First-principles data

NaZn₄Sb₃ (space group No. 166); PBE; conventional cell volume (hexagonal axes): 611.3 Å³; number of atoms in the cell: 24
Zn₃ScS₄ (space group No. 65); N12; cell volume (Z = 2): 262.0 Å³; volume per atom: 16.38 Å³
Mo₂PtNi (space group No. 25); PBEsol; unit cell volume: 55.65 Å³; number of atoms in the cell: 4; volume per atom: 13.91 Å³
Ga₂AlAs₃ (space group No. 156); GFN1-xTB (tight binding); volume of the unit cell: 278.5 Å³; number of atoms in the cell: 12
CaAlSiN3 (space group Cc); HSEsol; unit cell volume: 275.8 Å³; number of atoms in the cell: 24
ZrMo₃ (space group No. 223); r2SCAN+rVV10; unit-cell volume: 137.7 Å³; number of atoms in the cell: 8; volume per atom: 17.21 Å³
KScSe₂ (space group No. 164); r2SCAN; volume of the unit cell: 105.8 Å³; number of atoms in the cell: 4
Mn2CrF6 (space group P42/mnm); r2SCAN+U; volume of the unit cell (18 atoms): 233.6 Å³
SrCaNi2Zn (space group Imm2); HSE06; volume of the conventional unit cell: 210.2 Å³; number of formula units Z: 2; volume per atom: 21.02 Å³
Mn₂WO₅ (space group No. 15); r2SCAN+U; cell volume: 768.0 Å³; number of formula units Z: 8; volume per atom: 12.00 Å³
Hf3Te2 (space group I4/mmm); vdW-DF2; unit-cell volume (10 atoms): 279.6 Å³
Nb3In (space group P4/mmm); r2SCAN+rVV10; unit cell volume: 74.67 Å³; number of atoms in the cell: 4